Q: What does DFT-r2SCAN give for K2PdTe2 [Cmc21]?
A: The formation energy per atom is -0.93 eV atom⁻¹.

Q: What does r2SCAN+U+rVV10 give for CoSnNbO<sub>6</sub> [P2<sub>1</sub>]?
A: The formation energy per atom is -2.12 eV atom⁻¹.

Q: What does r2SCAN+D3(BJ) give for Al<sub>2</sub>SeSCl<sub>2</sub> [P-1]?
A: The formation energy per atom is -1.45 eV atom⁻¹.

Q: What does DFT-r2SCAN give for K3AgMo2O8 [P-3m1]?
A: The formation energy per atom is -2.03 eV atom⁻¹.

Task: estimate the DFT-r2SCAN result for CaAg<sub>3</sub>Nb<sub>11</sub>O<sub>30</sub> [R3].
Answer: formation energy per atom -2.66 eV atom⁻¹

Q: What does r2SCAN+U give for CaFeTaO5 [C2/c]?
A: The formation energy per atom is -2.84 eV atom⁻¹.

Q: What does DFT-HSE06 give for Lu<sub>3</sub>As<sub>2</sub>S [P-3m1]?
A: The formation energy per atom is -1.82 eV atom⁻¹.

Task: estimate the SevenNet-l3i5 (machine-learned potential) result for Pt3ZnPbSb [Cm].
Answer: formation energy per atom -0.35 eV atom⁻¹

Task: estimate the DFT-HSE06 result for MgCu<sub>5</sub>S<sub>3</sub>Te<sub>3</sub> [P3m1] (remark: doubtful: it includes the strain energy of another functional's geometry).
Answer: formation energy per atom -0.19 eV atom⁻¹

Task: estimate the DFT-r2SCAN result for Mg<sub>5</sub>Pd<sub>2</sub>Au [Pbam].
Answer: formation energy per atom -0.53 eV atom⁻¹

Task: estimate the DFT-r2SCAN result for Rb<sub>2</sub>WOCl<sub>5</sub> [I4mm].
Answer: formation energy per atom -1.81 eV atom⁻¹

Task: estimate the BLYP result for Ni<sub>4</sub>Cu<sub>3</sub>In<sub>3</sub> [P2/m].
Answer: formation energy per atom 0.13 eV atom⁻¹